Computed values

VZnGa [No. 194], at 6 GPa by PBEsol+D3(BJ)-ATM => density of electronic states g(E) within roughly 0.2 eV on either side of the Fermi level 0.604 states/eV per atom, spin polarization near E_F 39.70 %, largest local magnetic moment (spin contribution) 0.873 μB, E_MAE (easy axis > 0) -0.067 meV atom⁻¹, K_MCA (> 0 for an easy axis) -0.830 MJ/m³, μ_orb of the most magnetic element -0.013 μB
ScMnNi₄ [No. 216] by LDA => density of electronic states g(E) within roughly 0.2 eV on either side of the Fermi level 0.910 states/eV per atom, spin polarization near E_F -40.86 %, largest local magnetic moment (spin contribution) 3.540 μB
Cd₃N₂ [No. 167] by PBEsol => density of electronic states g(E) within roughly 0.2 eV on either side of the Fermi level 0.127 states/eV per atom
BaPdGe₃ [No. 107], -3% [110] uniaxial strain, lateral dimensions fixed by optB88-vdW => density of electronic states g(E) within roughly 0.2 eV on either side of the Fermi level 0.400 states/eV per atom, energy difference ΔE with respect to the unstrained lattice 7.080 meV atom⁻¹, σ_uniaxial (tensile > 0) -3.601 GPa